alpha-PbO2-type GeO2 in #60
functional: the study of doping limits (r2SCAN, against HSE06's band edges)
EC − EF at the n-type doping limit: -1.25 eV
EF − EV at the p-type doping limit: 0.89 eV

monoclinic Ba2Cu2ThS5 in #12
functional: the study of doping limits (r2SCAN+rVV10, against HSE06's band edges)
EC − EF at the n-type doping limit: 0.064 eV
EF − EV at the p-type doping limit: -0.25 eV